Simulation summary

Compound	Space group	Method	Result
Cd3ZnSe4	P-43m	r2SCAN+rVV10 and r2SCAN	electron Fröhlich coupling constant 0.371; electron-polaron binding energy E_b 9.8 meV; electron polaron effective mass 0.11 m0; α_h 1.00; polaron binding energy E_p (holes) 27 meV; polaron mass for holes 1.0 m0
CaZrGeO5	P-1	r2SCAN	electron Fröhlich coupling constant 2.28; electron-polaron binding energy E_b 166 meV; electron polaron effective mass 0.89 m0; mean longitudinal optical phonon energy 71 meV
rocksalt cesium chloride	-	r2SCAN+rVV10 and r2SCAN	electron Fröhlich coupling constant 3.76; electron-polaron binding energy E_b 79 meV; electron polaron effective mass 0.96 m0; α_h 10.6; mean longitudinal optical phonon energy 20 meV
KTlCl4	I41/a	r2SCAN+rVV10 and r2SCAN	electron Fröhlich coupling constant 5.41; electron-polaron binding energy E_b 94 meV; electron polaron effective mass 3.4 m0; α_h 14.7; mean longitudinal optical phonon energy 16 meV
NaBO2 (sodium metaborate)	R-3c	r2SCAN	electron Fröhlich coupling constant 3.69; electron-polaron binding energy E_b 191 meV; electron polaron effective mass 1.3 m0; α_h 7.03; mean longitudinal optical phonon energy 49 meV
Ba2AuAs	Fm-3m	r2SCAN+rVV10 and r2SCAN	electron Fröhlich coupling constant 0.373; electron-polaron binding energy E_b 6.9 meV; electron polaron effective mass 0.17 m0; mean longitudinal optical phonon energy 18 meV